Computed values

Compound	Symmetry	Theory	Result
Y2NiIr3Si4	P-4m2	r2SCAN meta-GGA	m(Ni) 0.36 μ_B
Na2SrNpO4	P2/m	r2SCAN meta-GGA	m(Np) 2.56 μ_B
ScMn2SiC	Cmcm	r2SCAN meta-GGA	m(Sc) -0.06 μ_B; m(Mn) 1.57 μ_B; m(Si) -0.09 μ_B; m(C) -0.17 μ_B
CaEuPd4Tl2	P-6m2	r2SCAN meta-GGA	m(Eu) 6.74 μ_B
V6GaAs	Pm-3	r2SCAN meta-GGA	m(V) 0.14 μ_B
Pd3Pt2Ag	P4/mmm	r2SCAN meta-GGA	m(Pt) 0.30 μ_B
MgCrF6	R-3	r2SCAN+U	m(Cr) 1.64 μ_B
Ti2AgAl3	R-3m	r2SCAN meta-GGA	m(Ti) 0.77 μ_B
Co3Ir2	C2/m	r2SCAN meta-GGA	m(Ir) 0.59 μ_B
CsEuCl3	Pm-3m	r2SCAN+rVV10	m(Eu) 6.84 μ_B
Cs2PdPu3O12	R-3	r2SCAN+U	m(Pd) 0.05 μ_B; m(Pu) 1.97 μ_B
Ba2CaPtO6	Fm-3m	r2SCAN meta-GGA	m(Pt) 0.62 μ_B; m(O) 0.17 μ_B
MnIrO4	I4_1md	r2SCAN+U	m(Mn) 2.88 μ_B; m(Ir) -0.50 μ_B
KCeGeS4	P2_1	r2SCAN+rVV10	m(Ce) 1.00 μ_B
CuCrO3	C2/m	r2SCAN+U	m(Cu) -0.78 μ_B; m(Cr) 2.02 μ_B
Co3IrGa4	I4/mmm	r2SCAN meta-GGA	m(Ir) -0.04 μ_B